First-principles data

Y-Zr-Ir compound Y3ZrIr4 (space group P4/mmm) / r2SCAN meta-GGA / density ρ 12.00 g cm⁻³ / mean nearest-neighbor separation 2.888 Å / unit cell dimension a 3.319 Å / c 14.15 Å / mean bond length at the Ir site for 8-fold coordination 2.942 Å